Calculated properties

compound  space group  method  remark  result
trigonal Sc2TlC  P-3m1, no. 164  r2SCAN  -  total spin moment per formula unit 0.00 μB
BaNdV2O5  P4/mmm  r2SCAN+rVV10  doubtful; another spin order may be lower  magnetic moment per formula unit 6.36 μB
rhombohedral Ni2FeSbO6  R3, no. 146  PBE0  -  total spin moment per formula unit 5.0 μB
rhombohedral Ca3Ni2O6  R-3c, no. 167  HSE06  -  total spin moment 2.00 μB/formula unit
orthorhombic lithium metatitanate  Imm2, no. 44  r2SCAN  -  magnetic moment 0.00 μB per formula unit
NaBaP  P-62m  r2SCAN+rVV10  -  total magnetization per formula unit 0.00 Bohr magnetons
trigonal LiZrAsS  P3m1, no. 156  HSE06  -  total magnetic moment 0.00 μB per formula unit
monoclinic CuAl3O6  Cm, no. 8  r2SCAN  -  total magnetic moment per formula unit 0.00 μB